First-principles data

With LDA, we obtain for InGa2Al2Sb2As3 (space group Cm) a unit cell volume of 509.4 Å³ and a number of formula units Z of 2.
Calculations on LiGaTe2 (space group P3m1) with r2SCAN+rVV10 yield a unit cell volume (Z = 1) of 115.1 Å³.
With r2SCAN+rVV10, we obtain for BaSrNi (space group P21/m) a cell volume (Z = 2) of 242.6 Å³.
Calculations on MgCd3HgTe5 (space group R3m) with r2SCAN yield a unit cell volume (hexagonal axes) of 1050 Å³ and a number of atoms in the cell of 30.
With LDA, we obtain for Ga2TeSe (space group R3m) a unit cell volume (hexagonal axes) of 317.9 Å³, a number of atoms in the cell of 12 and a volume per atom of 26.50 Å³.
With PBEsol, we obtain for YAl2N3 (space group P3m1) a unit-cell volume (6 atoms) of 76.38 Å³.
With r2SCAN, we obtain for La2AlSi2 (space group Immm) a cell volume V (10 atoms) of 236.0 Å³ and a volume per atom of 23.60 Å³.
Calculations on Ba2CdBi2 (space group Cmc21) with PBEsol yield a unit cell volume (20 atoms) of 768.4 Å³ and a volume per atom of 38.42 Å³.
With AM05, we obtain for CuHg2InS4 (space group Cm) a unit cell volume (16 atoms) of 375.4 Å³.
With GFN1-xTB (tight binding), we obtain for TaSi5C6 (space group Pm) a cell volume V (Z = 1) of 140.5 Å³ and a volume per atom of 11.71 Å³.
With r2SCAN, we obtain for K2NaBP2 (space group C2/m) a volume of the conventional unit cell of 647.5 Å³, a number of atoms in the cell of 24 and a volume per atom of 26.98 Å³.
With MACE-MPA-0 (a learned potential that was trained on PBE), at its own relaxed structure and not DFT's, we obtain for cubic Laves phase NbCr2 a cell volume (24 atoms) of 337.9 Å³.